First-principles data

chalcopyrite CuInTe2, -0.5% biaxial strain in the (110) plane | HSE06 hybrid DFT | lowest optical phonon at the zone centre (negative if imaginary): 51.16 cm⁻¹
tetragonal WFe2Ni in P4/mmm, No. 123, at 7.5 GPa | DFT (PBEsol) | lowest optical phonon at the zone centre (negative if imaginary): 158.7 cm⁻¹
rhombohedral RbAcSeTe in R3m, No. 160 | PET-OMat-S (machine-learned potential) | lowest optical phonon at the zone centre (negative if imaginary): 54.29 cm⁻¹
monoclinic In3Ga2P2As3 in C2, No. 5 | r2SCAN meta-GGA | lowest optical phonon at the zone centre (negative if imaginary): 73.63 cm⁻¹
tetragonal Hg2ZnSe2Te in I-4m2, No. 119 | SevenNet-0 (machine-learned potential) | lowest optical phonon at the zone centre (negative if imaginary): 19.88 cm⁻¹
tetragonal Zr2Ag3 in P4/nmm, No. 129, +2% biaxial strain in the (100) plane, other dimensions held | r2SCAN meta-GGA | lowest optical phonon at the zone centre (negative if imaginary): 50.28 cm⁻¹
tetragonal NbNi2Si2 in P4/mbm, No. 127 | PET-OMat-S (machine-learned potential) | lowest optical phonon at the zone centre (negative if imaginary): 79.21 cm⁻¹
BaSiF6 in R-3m, +3% uniaxial strain along [0001] | HSE06 hybrid DFT | lowest optical phonon at the zone centre (negative if imaginary): 34.87 cm⁻¹